Simulation summary

At the GGA-PBEsol level, antimony(III) telluride [No. 109] shows a volume of the conventional unit cell (Z = 4) of 672.7 Å³.

At the r²SCAN+U level, Li4 Nb2 Ni3 O16 Sn3 [No. 8] shows a unit cell volume of 618.2 Å³, a number of atoms in the cell of 56 and a volume per atom of 11.04 Å³.

According to r²SCAN, CaPaGe3 [Immm] has a volume of the unit cell (Z = 4) of 446.4 Å³ and a volume per atom of 22.32 Å³.

At the HSE level, Cr7 Mo1 [No. 139] shows a unit cell volume (16 atoms) of 187.3 Å³.

At the PET-OMat-S (machine-learned potential) level, Pb1 Se1 Te1 Zn1 [No. 160] shows a cell volume V (hexagonal axes) of 351.1 Å³ and a number of atoms in the cell of 12.

According to r²SCAN+rVV10, PbGaF7 [C2/m] has a cell volume (36 atoms) of 421.9 Å³ and a volume per atom of 11.72 Å³.

According to PET-OMat-S (machine-learned potential), Al1 Mn1 Sn1 [No. 107] has a unit-cell volume of 93.94 Å³ and a number of formula units Z of 2.

According to GGA-PBEsol, antifluorite Rb2Te [Fm-3m] has a cell volume of 599.2 Å³ and a number of formula units Z of 4.

At the r²SCAN level, silver chromium diselenide [No. 186] shows a cell volume V (Z = 2) of 169.8 Å³.

According to r²SCAN, Cs1 Cu1 Se3 Th1 [No. 63] has a unit-cell volume of 745.9 Å³ and a number of formula units Z of 4.

At the SevenNet-0+D3(BJ) (machine-learned potential) level, Ca3AlO4F [I4/mcm] shows a conventional cell volume of 436.3 Å³ and a number of formula units Z of 4.

According to GGA-PBE, pyrite-type germania has a unit cell volume of 108.2 Å³ and a number of formula units Z of 4.

At the HSE06+D3 level, Ag1 Hg1 I1 [No. 216] shows a unit cell volume (12 atoms) of 349.7 Å³.

According to r²SCAN, rock-salt LaS [Fm-3m] has a cell volume (Z = 4) of 203.6 Å³ and a volume per atom of 25.45 Å³.

At the HSE level, Cu1 Pd1 Sn6 [No. 148] shows a volume of the conventional unit cell (hexagonal axes) of 571.7 Å³ and a number of formula units Z of 3.

At the GGA-PBEsol level, Re1 Ru1 [No. 156] shows a unit cell volume of 139.2 Å³ and a number of formula units Z of 5.

At the r²SCAN+rVV10 level, As1 P1 Se4 [No. 15] shows a cell volume of 707.5 Å³, a number of atoms in the cell of 24 and a volume per atom of 29.48 Å³.

At the r²SCAN level, Rh5 Ti1 Zr4 [No. 123] shows a cell volume V of 170.1 Å³ and a number of formula units Z of 1.

At the r²SCAN level, B3 Ca3 La2 O12 Y1 [No. 5] shows a unit cell volume of 552.7 Å³ and a number of formula units Z of 2.

At the optB86b-vdW level, Pb1 S1 Se1 Sn1 [No. 160] shows a volume of the conventional unit cell (hexagonal axes) of 640.5 Å³, a number of atoms in the cell of 24 and a volume per atom of 26.69 Å³.

According to r²SCAN, CsK2Mg4Ga4(NO)F24·H2O [No. 1] has a unit cell volume of 544.8 Å³ and a number of formula units Z of 1.

At the GGA-PBEsol level, Si2 Ta1 Zr1 [No. 31] shows a cell volume of 128.7 Å³ and a number of atoms in the cell of 8.

At the SevenNet-l3i5 (machine-learned potential) level, TaSi3C2Ge2 [Pm] shows a volume of the unit cell (8 atoms) of 125.5 Å³.

At the r²SCAN level, Ca1 Mg1 P4 Sn2 [No. 82] shows a unit cell volume of 430.9 Å³ and a number of formula units Z of 2.

At the optB86b-vdW level, Al2 Cu1 [No. 47] shows a unit cell volume of 87.61 Å³ and a number of atoms in the cell of 6.

According to r²SCAN+D3(BJ), Cd1 Hg2 Se1 Te2 [No. 36] has a unit cell volume of 783.7 Å³, a number of atoms in the cell of 24 and a volume per atom of 32.65 Å³.

At the r²SCANh level, Na1 O21 S1 V5 Zn5 [No. 1] shows a volume of the unit cell of 398.0 Å³ and a number of atoms in the cell of 33.

According to MACE-MPA-0 (machine-learned potential), B1 Ga2 N5 Sc2 [No. 44] has a unit-cell volume of 227.6 Å³, a number of formula units Z of 2 and a volume per atom of 11.38 Å³.

According to r²SCAN, Ti2NbP [Pnma] has a volume of the conventional unit cell (Z = 4) of 250.1 Å³.

According to GGA-PBE, Mo1 N2 Nb1 [No. 187] has a unit cell volume of 41.72 Å³ and a number of formula units Z of 1.

At the r²SCAN+SOC level, Cu1 Sc1 Se2 [No. 156] shows a unit cell volume (Z = 1) of 98.82 Å³.

According to GGA-PBEsol, Ge2 Li4 O1 S5 [No. 8] has a volume of the unit cell (24 atoms) of 426.7 Å³.